Simulation summary

La$_4$CoSn$_2$ in I4/mmm | r²SCAN | stiffness coefficient c$_{11}$: 93.1 GPa | stiffness coefficient c$_{12}$: 33.4 GPa | stiffness coefficient c$_{13}$: 30.5 GPa | stiffness coefficient c$_{33}$: 103 GPa | stiffness coefficient c$_{44}$: 23.2 GPa | stiffness coefficient c$_{66}$: 30.0 GPa
RuCu$_4$ in I4/mmm | PBEsol | minimum optical phonon frequency ω$_{min}$ at the Γ point (imaginary modes negative): 100.6 cm^-1 | 300 K lattice-scattering resistivity in the basal plane: 9.318 μΩ cm | phonon-limited resistivity along the c axis at 300 K: 23.82 μΩ cm | λ: 0.611 | electronic MFP λ$_e$ (T = 300 K): 9.033 nm
NaTl$_3$VCl$_6$ in R-3m | r2SCAN+U+rVV10 | Bader partial charge averaged over Na sites: 0.87 e | Bader partial charge averaged over Tl sites: 0.75 e | Bader partial charge averaged over V sites: 1.43 e | Bader partial charge averaged over Cl sites: -0.76 e
BaSrZn$_2$F$_8$ in I-4, p-type conduction | r2SCAN + spin-orbit coupling (remark: The holes are so heavy that they may hop rather than move in bands, which the calculation assumes) | 900 K Seebeck coefficient when doped to 1e+18 carriers per cubic centimeter: 790 uV/K | 900 K Seebeck coefficient when doped to 1e+19 carriers per cubic centimeter: 592 uV/K | 900 K Seebeck coefficient when doped to 1e+20 carriers per cubic centimeter: 393 uV/K | 900 K Seebeck coefficient when doped to 1e+21 carriers per cubic centimeter: 195 uV/K
ordered HfS$_{0.5}$Se$_{1.5}$ in P-1 | rVV10 | V/N: 25.7 Å^3/atom
KScSnF$_6$ in P3 | r2SCAN shifted to the HSE06 gap | ordinary refractive index at 589 nm: 1.65 | refractive index for 589 nm light polarised parallel to the c-axis: 1.58
SrCo$_2$Si in R-3m | r²SCAN | real part of the relative permittivity at 633 nm: -3.4 | absorptive part ε$_2$ of the complex permittivity for 633 nm light: 15
PrB$_2$C$_2$ in P4/mbm | r²SCAN (remark: 4f levels left out) | calculated energy gap: 0.00 eV
CuTeCl$_6$ in C2 | HSE06 | highest Cu on-site moment magnitude within atom-centered spheres: 0.66 μ_B
Ge$_7$Si$_{25}$ in P1 | r²SCAN | hole mass 6° off [1−10]: 0.20 m_e | hole mass 6° off [110]: 0.34 m_e | hole effective mass along [001]: 0.68 m_e
KCdBe$_2$F$_8$ in C2/m | r²SCAN | absolute VBM↑–VBM↓ separation: 0.01 eV
Zr4PN2 in Cmcm | r²SCAN | avg. Bader vol. (Zr): 14.1 Å3 | avg. Bader vol. (P): 22.7 Å3 | avg. Bader vol. (N): 12.8 Å3
Ba$_4$CoO$_6$ in R-3c | r2SCAN+rVV10 | V/N: 16.5 Å^3/atom
NaYGe$_2$Br$_8$ in P-1 | r2SCAN+rVV10 | E$_{hull}$: 31 meV per atom | atomisation energy per atom: 3.38 eV per atom | ρ: 4.03 g/cm^3
orthorhombic AlGaN$_2$(010) [wurtzite (10-10)] on a rhombohedral Al$_2$O$_3$(01-12) substrate | r2SCAN+rVV10 | work of separation: 1.26 J/m^2 | smallest cross-interface atomic separation: 1.92 Å | potential step due to the interface dipole: -0.0366 eV
Ca$_2$Ir$_3$PdAs$_4$ in P-4m2, 193Ir Mössbauer resonance | r²SCAN | mean IS (vs. metallic Ir): -0.04 mm/s
NbNiB$_2$ in Pnma | r²SCAN | main component V$_{zz}$ of the EFG tensor at Nb: -3.02 ×10²¹ V/m² | niobium electric field gradient (EFG) asymmetry parameter: 0.67 | Nb NQCC (absolute value): 23.4 MHz | highest-frequency Nb NQR line: 3.75 MHz | main component V$_{zz}$ of the EFG tensor at Ni: -2.43 ×10²¹ V/m² | nickel electric field gradient (EFG) asymmetry parameter: 0.98
SrCaIrAl in R3m | r2SCAN+rVV10 | partial DOS of Sr 4d states at E$_F$ per eV and Sr atom: 0.55 | partial DOS of Ca 3d states at E$_F$ per eV and Ca atom: 0.33 | partial DOS of Ir 5d states at E$_F$ per eV and Ir atom: 0.34 | partial DOS of Al 3p states at E$_F$ per eV and Al atom: 0.46
NaCuMnSe$_2$S in Cmcm | r²SCAN | Bader partial charge averaged over Na sites: 0.87 e | Bader partial charge averaged over Cu sites: 0.48 e | Bader partial charge averaged over Mn sites: 1.22 e | Bader partial charge averaged over Se sites: -0.81 e | Bader partial charge averaged over S sites: -0.94 e
Ba3MgSb2O9 in P63/mmc, Ba vacancy, site 4f at 1/3 2/3 0.09 | r2SCAN with HSE06 band edges | photoluminescence linewidth at 300 K for recombination of a conduction-band electron with the defect in charge state -1: 0.67 eV
KLiO in Cmce, p-type conduction | r2SCAN + spin-orbit coupling | largest ratio of power factor to scattering time at 300 K: 33 ×10¹⁰ W/(m K² s) | largest ratio of power factor to scattering time at 600 K: 47 ×10¹⁰ W/(m K² s) | largest ratio of power factor to scattering time at 900 K: 48 ×10¹⁰ W/(m K² s)
BaRh$_2$Si$_2$ in I4/mmm | r²SCAN | main component V$_{zz}$ of the EFG tensor at Ba: -12.5 ×10²¹ V/m² | barium electric field gradient (EFG) asymmetry parameter: 0.00 | Ba NQCC (absolute value): 71.5 MHz | highest-frequency Ba NQR line: 35.8 MHz | main component V$_{zz}$ of the EFG tensor at Rh: 1.38 ×10²¹ V/m² | rhodium electric field gradient (EFG) asymmetry parameter: 0.00
Y$_2$MgZrO$_6$ in P2$_1$/c | r²SCAN | average on-site IFC (Y): 221 N/m | average on-site IFC (Mg): 167 N/m | average on-site IFC (Zr): 398 N/m | average on-site IFC (O): 181 N/m
BeSnO3 in R-3c | the study of doping limits (r2SCAN, against HSE06's band edges) | p-type pinning energy relative to the VBM: 1.63 eV | n-type doping limit below the CBM: -0.64 eV
Sr$_4$SnSe$_5$ in I4, (100)-oriented surface, terminated by half a layer of SnSe over SrSe | r2SCAN+rVV10 | E$_{surf}$: 0.58 J/m^2
Bi2Te2O5(TeO3)2 in P21/c, F on O's site, site 4e at 0.06 0.65 0.34 | HSE06 | transition level (+/−) above E$_v$: 2.75 eV | transition level (+/−) below E$_c$: 1.31 eV
W2Fe6SiGe3 in I4mm, -2.4% biaxial strain in the (001) plane | r²SCAN | calculated energy gap: 0.00 eV
ThSiSe in I4/mmm, +3% shear deformation between [110] and [001] | HSE06 | minimum optical phonon frequency ω$_{min}$ at the Γ point (imaginary modes negative): -243.3 cm^-1
NiPdGe in P4/nmm, 3d core orbital of palladium, reference: palladium, in space group 225 | r²SCAN | binding energy E$_B$ (E$_F$ = 0): 336.83 eV | BE shift: 1.75 eV | core-level binding energy shift due to initial-state effects: 1.11 eV | core-hole screening contribution to the binding energy shift: 0.63 eV
KSr4(BO3)3 in Ama2 | r²SCAN | incompressibility: 84 GPa
K$_2$VI$_4$Br$_2$ in C2/m | HSE06 | calculated energy gap: 1.08 eV
LaSi$_2$ in C2/m | r²SCAN | main component V$_{zz}$ of the EFG tensor at La: -4.96 ×10²¹ V/m² | lanthanum electric field gradient (EFG) asymmetry parameter: 0.56 | La NQCC (absolute value): 24.7 MHz | highest-frequency La NQR line: 5.12 MHz